First-principles data

## rhombohedral Sn$_4$CdTe$_5$ [R-3m]
HSE06 with spin-orbit coupling results
calculated E$_{gap}$: 0.00 eV

## orthorhombic NiTa$_3$B$_4$H [Pmmm]
r²SCAN results
V/N: 9.4 Å³/atom

## hexagonal AlTi$_2$Mg$_2$B$_{10}$ [P6/mmm]
phonons alone in r2SCAN, at 300 K results
electron MFP at 300 K from r²SCAN: 41.1 nm

## tetragonal ZnSb$_2$ [P4$_2$/mnm]
r2SCAN+rVV10 results
electric field gradient V$_{zz}$ at the Sb site: -33.29 10²¹ V/m²
η$_Q$(Sb): 0.56
¹²¹Sb NQR frequency ν$_2$ (±3/2 ↔ ±5/2): 124.33 MHz

## elpasolite AlLiK$_2$F$_6$
HSE results
calculated min. direct gap: 10.22 eV

## tetragonal Zr$_2$VN$_3$ [I4/mmm]
GGA-PBEsol results
remark: not the ground state
lowest zone-centre optic mode frequency (negative when imaginary): 154.6 1/cm

## orthorhombic PaCs$_2$F$_7$ [Cmme]
HSE results
calculated min. direct gap: 6.56 eV

## filled skutterudite Os$_4$SrSb$_{12}$
GGA-PBEsol results
fully quasi-harmonic average linear thermal expansivity at 300 K using the PBEsol functional: 8.5 ppm/K
PBEsol percentage of the other modes' thermal expansion cancelled at 300 K by phonons that stiffen on expansion: 3 %